DFT results

CoPt(100) surface (space group #51), CoPt-terminated, with CoPt beneath by r2SCAN meta-GGA → work function 5.13 eV
Sc5MgCo4(001) surface (space group #123), Sc-terminated, with Co beneath by r2SCAN meta-GGA → work function 3.37 eV
ErHCl, 2D sheet by MS1 (remark: doubtful) → work function 3.99 eV
La3Co2Al3(001) surface (space group #12), ISPIN = 1 by r2SCAN meta-GGA → work function 3.09 eV
MnCoGa2(001) surface (space group #123), Mn-terminated, with Ga beneath by r2SCAN meta-GGA → work function 3.61 eV
Ni13Pd2(11-1) surface (space group #2) by r2SCAN meta-GGA → work function 4.37 eV
Y3Ni4B4C3 (space group I4/mmm), (103) surface, ending in half a plane of Y over Y and Ni by r2SCAN meta-GGA → work function 2.68 eV
Ba4InI3 (space group Pm-3m), (110) surface by r2SCAN+rVV10 → work function 2.09 eV
V3WRe3Os2Al(100) surface (space group #139) by r2SCAN meta-GGA → work function 4.95 eV
V5Ru2(100) surface (space group #12), d_slab = 13.9 Å by optB88-vdW → work function 4.22 eV
Sc4O(110) surface (space group #64) by r2SCAN+rVV10 → work function 3.44 eV
YPd3S4(111) surface (space group #223), Y-terminated, with Pd3S4 beneath by r2SCAN meta-GGA → work function 4.11 eV
full-Heusler Co2TiGe(211) surface by r2SCAN meta-GGA → work function 3.90 eV
V6O11(001) surface (space group #2), O-terminated, with O and 2 V beneath by r2SCAN meta-GGA → work function 4.76 eV
Ti6MnRu5(323) surface (space group #71), ISPIN = 1 by r2SCAN meta-GGA → work function 3.74 eV
CaMnFeSi2(100) surface (space group #119), d_slab = 7.7 Å by v2-sregTM → work function 3.91 eV
TiV(001) surface (space group #129), d_slab = 6.4 Å by HSE06 hybrid DFT → work function 3.26 eV
A15 Nb3Al (space group Pm-3n), (111) surface, ending in 3 Nb over Al by r2SCAN meta-GGA → work function 3.67 eV
Bi2Cu2O2TeS(101) surface (space group #99), Te-terminated, with O beneath by r2SCAN meta-GGA → work function 4.41 eV
Sr5NiPd2Zn2(010) surface (space group #63), ISPIN = 1 by r2SCAN meta-GGA → work function 2.21 eV
NbBSe (space group #166), 2D sheet, 2-layer slab by r2SCAN+D3(BJ) (remark: doubtful) → work function 5.08 eV
Pd5Te(010) surface (space group #12), Pd5Te-terminated, with Pd5Te beneath by r2SCAN meta-GGA → work function 4.90 eV
ordered In0.5Al0.5S(100) surface (space group #140), d_slab = 7.8 Å by DFT (PBEsol) → work function 5.07 eV
Fe6AlSi (space group P4/mmm), (100) surface, ending in 4 Fe over Fe2AlSi by r2SCAN meta-GGA → work function 4.65 eV
Ti4GaC2 (space group Cmcm), (021) surface, ending in Ga over Ti by r2SCAN meta-GGA → work function 3.87 eV
ordered IrSb2.5As0.5(100) surface (space group #12) by r2SCAN meta-GGA → work function 4.67 eV
Hf2Ti3Ga4 (space group P21/c), (10-2) surface by r2SCAN meta-GGA → work function 4.10 eV
BaPd5(11-21) surface (space group #191) by r2SCAN meta-GGA → work function 3.92 eV
Hf3NbAl8(01-12) surface (space group #160), terminated by 6 Al, with HfNb beneath by r2SCAN meta-GGA → work function 4.09 eV
Fe3B2(201) surface (space group #127) by r2SCAN meta-GGA → work function 5.01 eV
Sr2Pt3In4(10-10) surface (space group #189), PtIn-terminated, with Sr beneath by r2SCAN meta-GGA → work function 3.22 eV
Ca2Pt2Ga3Sn(001) surface (space group #8), terminated by a half-occupied layer of Ga, with Sn beneath by r2SCAN meta-GGA → work function 4.43 eV